DFT results

We ran DFT-HSE06 on F on O's site next to Ti on Mg's site in MgO (space group Fm-3m) and found that its binding energy of the complex (positive = bound) for p-type limit, E_F = E_v is -1.21 eV, its binding energy of the complex (positive = bound) for E_F = E_v + E_g/2 is -0.69 eV, its binding energy of the complex (positive = bound) for n-type limit, E_F = E_c is 0.32 eV and its binding energy of the complex (positive = bound) for neutral defects is 0.32 eV.
We ran DFT-HSE06 on a zinc–zinc defect pair (Zn_Ga–Zn_Ga) in monoclinic gallium oxide and found that its binding energy of the complex (positive = bound) for (Zn_Ga-Zn_Ga)[0] formed from Zn_Ga[0] + Zn_Ga[0] is 0.70 eV, its binding energy of the complex (positive = bound) for (Zn_Ga-Zn_Ga)[-] formed from Zn_Ga[-] + Zn_Ga[0] is 0.35 eV and its binding energy of the complex (positive = bound) for (Zn_Ga-Zn_Ga)[2-] formed from Zn_Ga[-] + Zn_Ga[-] is -0.38 eV.
We ran DFT-r2SCAN on a silver–hydrogen defect pair (Ag_Si–H_i) in diamond cubic silicon (space group Fd-3m) and found that its binding energy of the complex (positive = bound) for (Ag_Si-H_i)[+] formed from Ag_Si[0] + H_i[+] is 0.93 eV, its binding energy of the complex (positive = bound) for (Ag_Si-H_i)[0] formed from Ag_Si[-] + H_i[+] is 1.42 eV and its binding energy of the complex (positive = bound) for (Ag_Si-H_i)[-] formed from Ag_Si[0] + H_i[-] is 1.44 eV.
We ran DFT-HSE06 on a hydrogen–nitrogen defect pair (H_i–N_i) in m-hafnium oxide (remark: H_i–N_i can rearrange into a lower defect; N_i can rearrange into a lower defect) and found that its binding energy of the complex (positive = bound) for (H_i-N_i)[4+] formed from H_i[+] + N_i[3+] is -0.34 eV, its binding energy of the complex (positive = bound) for (H_i-N_i)[3+] formed from H_i[+] + N_i[2+] is -0.14 eV, its binding energy of the complex (positive = bound) for (H_i-N_i)[2+] formed from H_i[+] + N_i[+] is 0.07 eV and its binding energy of the complex (positive = bound) for (H_i-N_i)[0] formed from H_i[+] + N_i[-] is 1.00 eV.
When a vacancy–vacancy defect pair (V_O–V_Zr) in ordered Hf0.5Zr0.5O2 (space group Pc) (ordered alloy) is calculated with PBE0 (remark: the host may rearrange around v_O–v_Zr(0); v_Zr can rearrange into a lower defect), the binding energy of the complex (positive = bound) for (V_O-V_Zr)[0] formed from V_O[2+] + V_Zr[2-] is 2.16 eV.
When a titanium–yttrium defect pair (Ti_Al–Y_Al) in wurtzite aluminum nitride is calculated with DFT-HSE06, the binding energy of the complex (positive = bound) for (Ti_Al-Y_Al)[+] formed from Ti_Al[+] + Y_Al[0] is 0.12 eV, the binding energy of the complex (positive = bound) for (Ti_Al-Y_Al)[0] formed from Ti_Al[0] + Y_Al[0] is 0.14 eV and the binding energy of the complex (positive = bound) for (Ti_Al-Y_Al)[-] formed from Ti_Al[-] + Y_Al[0] is 0.22 eV.
When a calcium–magnesium defect pair (Ca_La–Mg_Al) in rhombohedral lanthanum aluminate (space group R-3c) is calculated with DFT-HSE06 (remark: a level of Ca_La–Mg_Al may be missing), the binding energy of the complex (positive = bound) for (Ca_La-Mg_Al)[0] formed from Ca_La[0] + Mg_Al[0] is 0.66 eV.
We ran DFT-r2SCAN on a titanium–fluorine defect pair (Ti_Zr–F_i) in monoclinic zirconia (space group P21/c) (remark: the host may rearrange around Ti_Zr–F_i(0); Ti_Zr–F_i can rearrange into a lower defect; the host may rearrange around F_i(0); F_i can rearrange into a lower defect) and found that its binding energy of the complex (positive = bound) for (Ti_Zr-F_i)[0] formed from Ti_Zr[0] + F_i[0] is 0.22 eV.
When an arsenic–arsenic defect pair (As_Si–As_Si) in zinc blende Si0.5Ge0.5 (space group F-43m) (ordered alloy) is calculated with DFT-HSE06 (remark: As_Si–As_Si(+2) can rearrange into a lower defect; As_Si–As_Si can rearrange into a lower defect), the binding energy of the complex (positive = bound) for p-type limit, E_F = E_v is -0.28 eV and the binding energy of the complex (positive = bound) for E_F = E_v + E_g/2 is -0.28 eV.
We ran PBE0 on Mg on Si's site next to interstitial F in alpha-quartz SiO2 (space group P3221) (remark: Mg_Si–F_i(-3) may not be converged; Mg_Si–F_i can rearrange into a lower defect; F_i can rearrange into a lower defect) and found that its binding energy of the complex (positive = bound) for (Mg_Si-F_i)[3-] formed from Mg_Si[2-] + F_i[-] is -1.22 eV.
When a zinc–vacancy defect pair (Zn_Ga–V_As) in zinc blende gallium arsenide is calculated with DFT-HSE06 (remark: the host may rearrange around Zn_Ga–v_As(-2); v_As can rearrange into a lower defect), the binding energy of the complex (positive = bound) for (Zn_Ga-V_As)[2-] formed from Zn_Ga[-] + V_As[-] is 0.06 eV.
When a gallium–silicon defect pair (Ga_Al–Si_Al) in theta-alumina is calculated with PBE0, the binding energy of the complex (positive = bound) for (Ga_Al-Si_Al)[+] formed from Ga_Al[0] + Si_Al[+] is 0.03 eV and the binding energy of the complex (positive = bound) for (Ga_Al-Si_Al)[-] formed from Ga_Al[0] + Si_Al[-] is 0.83 eV.